DFT results

BaSrMgSi2O7 (P21, no. 4), V_O, site 2a at 0.24 0.69 0.13 by r2SCAN with HSE06 band edges (remark: further charges may be stable) => zero-phonon transition energy for electron capture by the q = +1 defect 3.19 eV, E_rel (e⁻ capture at q = +1) 1.30 eV, average vibrational quantum for electron capture by a centre of charge +1 69 meV, S (Huang–Rhys, lower bound) for e⁻ capture at q = +1 18.8, classical barrier for electron capture by multiphonon emission at a center of charge +1 0.69 eV, free-to-bound emission peak (radiative electron capture, initial q = +1) 1.89 eV
Mg2Zn3SeS4 (I-4m2, no. 119), Li_Mg by r2SCAN with HSE06 band edges (remark: further charges may be stable) => zero-phonon transition energy for electron capture by the q = 0 defect 2.51 eV, E_rel (e⁻ capture at q = 0) 0.55 eV, average vibrational quantum for electron capture by a centre of charge 0 38 meV, S (Huang–Rhys, lower bound) for e⁻ capture at q = 0 14.4, classical barrier for electron capture by multiphonon emission at a center of charge 0 1.75 eV, free-to-bound emission peak (radiative electron capture, initial q = 0) 1.96 eV
ZrO2 (Pca21, no. 29), Ca_Zr by r2SCAN with HSE06 band edges (remark: further charges may be stable) => zero-phonon transition energy for electron capture by the q = -1 defect 4.48 eV, E_rel (e⁻ capture at q = -1) 1.11 eV, average vibrational quantum for electron capture by a centre of charge -1 55 meV, S (Huang–Rhys, lower bound) for e⁻ capture at q = -1 20.1, classical barrier for electron capture by multiphonon emission at a center of charge -1 2.55 eV, free-to-bound emission peak (radiative electron capture, initial q = -1) 3.37 eV
K2GeAs2 (Ibam, no. 72), Sb_Ge by r2SCAN+rVV10 with HSE06 band edges => zero-phonon transition energy for electron capture by the q = +1 defect 0.88 eV, E_rel (e⁻ capture at q = +1) 0.29 eV, average vibrational quantum for electron capture by a centre of charge +1 22 meV, S (Huang–Rhys, lower bound) for e⁻ capture at q = +1 13.3, classical barrier for electron capture by multiphonon emission at a center of charge +1 0.29 eV, free-to-bound emission peak (radiative electron capture, initial q = +1) 0.58 eV
Ba2TiO4 (P21/c, no. 14), Al_Ti by r2SCAN with HSE06 band edges (remark: further charges may be stable) => zero-phonon transition energy for electron capture by the q = 0 defect 4.44 eV, E_rel (e⁻ capture at q = 0) 1.17 eV, average vibrational quantum for electron capture by a centre of charge 0 46 meV, S (Huang–Rhys, lower bound) for e⁻ capture at q = 0 25.3, free-to-bound emission peak (radiative electron capture, initial q = 0) 3.27 eV
Li2O2 (C2/m, no. 12), F_O by r2SCAN with HSE06 band edges (remark: further charges may be stable) => zero-phonon transition energy for electron capture by the q = 0 defect 2.30 eV, E_rel (e⁻ capture at q = 0) 1.16 eV, average vibrational quantum for electron capture by a centre of charge 0 67 meV, S (Huang–Rhys, lower bound) for e⁻ capture at q = 0 17.2, classical barrier for electron capture by multiphonon emission at a center of charge 0 0.28 eV, free-to-bound emission peak (radiative electron capture, initial q = 0) 1.14 eV
GeSi2O6 (C2/c, no. 15), Al_Si by r2SCAN with HSE06 band edges (remark: further charges may be stable) => zero-phonon transition energy for electron capture by the q = 0 defect 4.20 eV, E_rel (e⁻ capture at q = 0) 1.37 eV, average vibrational quantum for electron capture by a centre of charge 0 73 meV, S (Huang–Rhys, lower bound) for e⁻ capture at q = 0 18.7, classical barrier for electron capture by multiphonon emission at a center of charge 0 1.47 eV, free-to-bound emission peak (radiative electron capture, initial q = 0) 2.83 eV
tetragonal scheelite BiVO4 (I41/a), Pb on Bi's site by r2SCAN with HSE06 band edges => zero-phonon transition energy for electron capture by the q = 0 defect 2.50 eV, E_rel (e⁻ capture at q = 0) 0.57 eV, average vibrational quantum for electron capture by a centre of charge 0 66 meV, S (Huang–Rhys, lower bound) for e⁻ capture at q = 0 8.6, classical barrier for electron capture by multiphonon emission at a center of charge 0 1.65 eV, free-to-bound emission peak (radiative electron capture, initial q = 0) 1.93 eV
Mg2CdS3 (Fdd2, no. 43), V_Mg, site 8a at 0 0 0 by r2SCAN with HSE06 band edges (remark: further charges may be stable) => zero-phonon transition energy for electron capture by the q = -1 defect 1.55 eV, E_rel (e⁻ capture at q = -1) 0.61 eV, average vibrational quantum for electron capture by a centre of charge -1 30 meV, S (Huang–Rhys, lower bound) for e⁻ capture at q = -1 20.0, classical barrier for electron capture by multiphonon emission at a center of charge -1 0.37 eV, free-to-bound emission peak (radiative electron capture, initial q = -1) 0.95 eV
Cd4Se3S (Pmn21), interstitial Se by r2SCAN+rVV10 with HSE06 band edges => zero-phonon transition energy for electron capture by the q = +1 defect 1.25 eV, E_rel (e⁻ capture at q = +1) 0.37 eV, average vibrational quantum for electron capture by a centre of charge +1 18 meV, S (Huang–Rhys, lower bound) for e⁻ capture at q = +1 20.6, classical barrier for electron capture by multiphonon emission at a center of charge +1 0.52 eV, free-to-bound emission peak (radiative electron capture, initial q = +1) 0.88 eV
V2O3(SeO4)2 (C2/c, no. 15), Ti_V by r2SCAN with HSE06 band edges (remark: further charges may be stable) => zero-phonon line for hole capture in charge state -1 1.90 eV, relaxation energy for hole capture in charge state -1 1.02 eV, classical nonradiative hole-trapping barrier (defect charge -1 before capture) 0.19 eV, luminescence band maximum for radiative capture of a hole by the defect with charge -1 0.88 eV
MgAl2S4 (R-3m, no. 166), V_Mg by r2SCAN+rVV10 with HSE06 band edges (remark: further charges may be stable) => zero-phonon transition energy for electron capture by the q = -1 defect 1.59 eV, E_rel (e⁻ capture at q = -1) 0.54 eV, average vibrational quantum for electron capture by a centre of charge -1 42 meV, S (Huang–Rhys, lower bound) for e⁻ capture at q = -1 13.0, classical barrier for electron capture by multiphonon emission at a center of charge -1 0.50 eV, free-to-bound emission peak (radiative electron capture, initial q = -1) 1.04 eV
β-NaFeO2-type LiInSe2, N_Se, site 4a at 0.08 0.63 0.38 by r2SCAN+rVV10 with HSE06 band edges => zero-phonon transition energy for electron capture by the q = 0 defect 1.66 eV, E_rel (e⁻ capture at q = 0) 0.52 eV, average vibrational quantum for electron capture by a centre of charge 0 33 meV, S (Huang–Rhys, lower bound) for e⁻ capture at q = 0 15.7, classical barrier for electron capture by multiphonon emission at a center of charge 0 0.63 eV, free-to-bound emission peak (radiative electron capture, initial q = 0) 1.14 eV
Na2PtSe2 (Cmc21, no. 36), Br_Se, site 4a at 0 0.22 0.5 by r2SCAN with HSE06 band edges => zero-phonon line for hole capture in charge state 0 1.03 eV, relaxation energy for hole capture in charge state 0 0.54 eV, mean phonon energy ħω for hole capture at q = 0 17 meV, lower bound on the Huang–Rhys factor S for hole capture in charge state 0 31.9, classical nonradiative hole-trapping barrier (defect charge 0 before capture) 0.11 eV, luminescence band maximum for radiative capture of a hole by the defect with charge 0 0.49 eV
Na3Tm2InSe6 (C2/m, no. 12), H_i by r2SCAN+rVV10 with HSE06 band edges => zero-phonon line for hole capture in charge state -1 1.51 eV
zinc-blende AlP, Al_i by DD-RSH-CAM => zero-phonon line for hole capture in charge state +2 0.98 eV, relaxation energy for hole capture in charge state +2 0.15 eV, luminescence band maximum for radiative capture of a hole by the defect with charge +2 0.82 eV, luminescence band width at 300 K for capture of a hole by the defect with charge +2 0.21 eV